Calculations on Hf1 Ni4 Si3 in Cmm2 with HSE (remark: doubtful: it relaxed to a cell whose proportions differ from the given one's by over 8%) yield a cell volume V (16 atoms) of 208.9 Å³. Calculations on Bi3 Na2 O13 Re1 Sr1 in P3̄ with vdW-DF-cx yield a cell volume V of 620.8 Å³ and a number of formula units Z of 2.